Computed values

Q: What does DFT-r2SCAN give for orthorhombic Ca2ZnO3 (Cmc2_1)?
A: The upper limit of the phonon spectrum is 610 cm⁻¹, the highest LO phonon frequency at Γ is 610 cm⁻¹, the average phonon frequency ⟨ω⟩ is 300 cm⁻¹, the first-moment Debye temperature is 576 K, the maximum phonon gap width Δω_max is 0 cm⁻¹ and the ZPE is 55.8 meV atom⁻¹.

Task: estimate the DFT-r2SCAN result for Mg2RuAl (P4mm).
Answer: wavelength at the reflectance minimum 410 nm and R at the reflectance dip 44 %

Q: What does DFT-r2SCAN give for tetragonal AgAuIn4 (P4/mmm)?
A: The average volume of silver atoms by Bader partitioning is 22.7 Å3, the average volume of gold atoms by Bader partitioning is 26.4 Å3 and the average volume of indium atoms by Bader partitioning is 23.5 Å3.

Q: What does DFT-r2SCAN give for Aurivillius-phase BaBi2Ta2O9 (I4/mmm)?
A: The barium electric field gradient (V_zz) is 3.42 ×10²¹ V/m², the Ba quadrupolar asymmetry parameter η_Q is 0.00, the absolute value of the nuclear quadrupole coupling constant of barium is 19.5 MHz, the Ba NQR frequency ν_NQR (highest line) is 9.75 MHz, the bismuth electric field gradient (V_zz) is -19.0 ×10²¹ V/m² and the Bi quadrupolar asymmetry parameter η_Q is 0.00.

Task: estimate the DFT-r2SCAN result for orthorhombic K3PdHS2O6Cl2 (Cmc2_1).
Answer: shortest H–O bond length 1.19 angstrom, shortest S–O bond length 1.47 angstrom, shortest Pd–S bond length 2.26 angstrom, shortest Pd–Cl bond length 2.41 angstrom and shortest K–O bond length 2.72 angstrom

Task: estimate the DFT-r2SCAN result for CoInSi (P21/m).
Answer: shortest center-to-vertex distance in the Si coordination polyhedron 2.275 angstrom and longest Si–neighbour distance in the first coordination sphere 2.536 angstrom

Q: What does DFT-r2SCAN give for Ca2Pt7Al12 (P-6)?
A: The shear elastic modulus is 47.4 GPa, the tensile modulus is 127 GPa, the ν is 0.34, the mass density is 8.30 g/cm³, the K is 128 GPa and the universal anisotropy index (5G_V/G_R + K_V/K_R − 6) is 0.10.

Q: What does DFT-r2SCAN give for monoclinic SrTaO2N (Cc)?
A: The B/G is 1.92, the longitudinal sound velocity is 5.77 km/s, the v_t is 3.20 km/s, the mean sound velocity v_m is 3.56 km/s, the T_Debye is 449 K and the minimum lattice contribution to the thermal conductivity is 1.2 W/(m·K).